- Ba2MgP2 (Cmc2_1), at T = 300 K: r2SCAN+rVV10 median speed (heat carriers along the worst direction) 1.8 km/s, median lifetime (heat carriers along the worst direction) 21 ps
- Mn7S3Te4 (Imm2): r2SCAN+rVV10 (remark: not the ground state; doubtful: it includes the strain energy of another functional's geometry) formation energy -0.73 eV per atom
- Pd6Ga2As (P-62m): r²SCAN mean Bader basin volume (Pd) 16.3 Å³, mean Bader basin volume (Ga) 12.0 Å³, mean Bader basin volume (As) 13.5 Å³
- Tl2SnO3 (Pnma): r2SCAN shifted to the HSE06 gap computed onset above band gap 0.40 eV, onset of direct absorption at 10 per μm 2.35 eV, direct absorption at 589 nm 0.11 per μm, efficiency of an ideal solar cell 0.5 μm thick by direct absorption 15.6 %
- Cs3Ac2NpTe6 (C2/m): r2SCAN+rVV10 effective density of valence states at 300 K 2.6e+19 per cm³, distance to the next valence band of its spin 0.16 eV, distance to the valence top of the other spin 0.70 eV
- Fe/InAs(001) Schottky contact: r2SCAN with HSE06 band edges (remark: this method failed a lab check: a barrier's change between two contacts on one III–V crystal; this method failed a lab check: a barrier's change between two nitrides or other such compounds on Si or Ge) electron barrier -0.31 eV, hole barrier 0.56 eV
- C15 LaAl2(111) surface, outermost layer La, subsurface 3 Al: r²SCAN work function 1.65 eV
- As2Se3 (P-3m1), (10-11) surface, ending in As over 3 Se: r2SCAN+rVV10 outer atoms move out from slab middle (As) -0.18 Å
- BaYCo4P4 (P4/mmm): r2SCAN + SOC orbital moments (spins along c, Y) 0.000 μB
- ZrCuNi3Ga (R3m): PET-OMat-S (machine-learned potential) (remark: doubtful: the cell and its end members may not have kept one structure) energy of mixing from ZrNi4Ga and ZrCu4Ga in the F-43m structure -11.81 meV/atom
- Ca2Sn (Pnma): HSE06 + SOC undoped conductivity over relaxation time (a, 300 K) 0.0016 ×10¹⁸ per Ω m s, undoped conductivity over relaxation time (a, 600 K) 0.19 ×10¹⁸ per Ω m s, undoped conductivity over relaxation time (a, 900 K) 1.2 ×10¹⁸ per Ω m s, undoped conductivity over relaxation time (b, 300 K) 0.0013 ×10¹⁸ per Ω m s, undoped conductivity over relaxation time (b, 600 K) 0.13 ×10¹⁸ per Ω m s, undoped conductivity over relaxation time (b, 900 K) 0.76 ×10¹⁸ per Ω m s
- SrPb2F6(001) surface (Immm), 6.2 Å thin film: HSE06 computed smallest direct gap 6.172 eV
- Sc2In2N3 (P-3m1): r²SCAN formation energy -1.21 eV per atom
- Nd3NiAlS7 (P6_3): r²SCAN mean phonon frequency (Nd) 107 cm-1, mean phonon frequency (Ni) 145 cm-1, mean phonon frequency (Al) 341 cm-1, mean phonon frequency (S) 238 cm-1
- NaSr2LaTe4 (P2/m): HSE06 lowest optical phonon at the zone centre (negative if imaginary) 47.12 cm⁻¹
- ZrPdCuSn (F-43m): PET-MAD-S 1.6 (machine-learned potential) lowest optical phonon at the zone centre (negative if imaginary) 109.7 cm⁻¹
- SrCa8Rh2 (C2/m): r²SCAN unscreened plasma energy of free electrons 2.65 eV, least unscreened plasma energy over polarisations 2.29 eV, lowest plasmon 9.03 eV, plasmonic quality −ε1/ε2 at 633 nm 0.77, sunlight absorbed by an opaque piece 37 %, daylight through a 10 nm film 51 %
- Ca5Bi2O2 (P4/mmm): r²SCAN mean electron effective mass 0.22 electron masses
- cubic CdS(110)/hexagonal WSe2(0001) stack: r2SCAN+rVV10 with HSE06 band edges valence offset (film less substrate) -1.29 eV, conduction offset (film less substrate) -0.60 eV [measured: the interface of WSe2 with CdS: valence band offset 0.6 eV (WSe2's edge is the higher, CdS(0001) film on WSe2(0001), photoemission)]
- In5SnSb3Te (P1): Boltzmann equation in r2SCAN+rVV10 (remark: without scattering by electrons) ratio of the best direction's lattice thermal conductivity to the worst's at 300 K by the Boltzmann equation in r2SCAN 1.04, lattice thermal conductivity in its worst direction at 300 K by the Boltzmann equation in r2SCAN 5.55 W/(m K), mean lattice thermal conductivity at 300 K by the Boltzmann equation in r2SCAN 5.67 W/(m K), mean lattice thermal conductivity in r2SCAN with dispersion forces at 300 K in grains of 20 nm 1.37 W/(m K)
- Pt2AuIn (P4/mmm): r²SCAN electrons per atom (filled shells, Pt 5d) 9.1, band centre from the Fermi level (filled shells, Pt 5d) -2.97 eV, electrons per atom (filled shells, Au 5d) 9.6, band centre from the Fermi level (filled shells, Au 5d) -4.74 eV, electrons per atom (filled shells, In 5s) 1.2, band centre from the Fermi level (filled shells, In 5s) -6.30 eV
- C6H18MgN4O12S2 (P-1): r2SCAN+rVV10 mean Bader charge (N) -0.80 e, mean Bader charge (H) 0.51 e, mean Bader charge (Mg) 1.78 e, mean Bader charge (C) 0.28 e, mean Bader charge (O) -1.36 e, mean Bader charge (S) 3.42 e
- antiperovskite Ca3TlN: r²SCAN volume 23.8 Å³ per atom
- ordered Rb1.5Na0.5ThS3 (C2/m): r2SCAN+rVV10 volume 29.1 Å³ per atom